Computed values

stannite-type Cu2FeGeS4 by r2SCAN meta-GGA -> unit cell volume (16 atoms) 294.6 Å³
HfNbN2 (P-6m2) by DFT (PBE) -> unit cell volume (Z = 1) 44.70 Å³
NbNi2Al3 (P4/mmm) by PET-OMat-S (machine-learned potential) -> unit cell volume 81.55 Å³, number of formula units Z 1
lithium scandium pyrophosphate (C2) by r2SCAN meta-GGA -> unit cell volume (22 atoms) 248.2 Å³
Cs2YbCl4 (I4/mmm) by SevenNet-0+D3(BJ) (machine-learned potential) -> unit cell volume (14 atoms) 489.4 Å³
Ca6VMo5O24 (P-1) by r2SCAN+U -> unit cell volume 928.8 Å³, number of formula units Z 2, volume per atom 12.90 Å³
Pt2Re2Se5Te3 (P3m1) by rev-vdW-DF2 -> unit cell volume 270.8 Å³, number of atoms in the cell 12, volume per atom 22.57 Å³
CsGdHgSe3 (Cmcm) by vdW-DF-cx -> unit cell volume (Z = 4) 739.2 Å³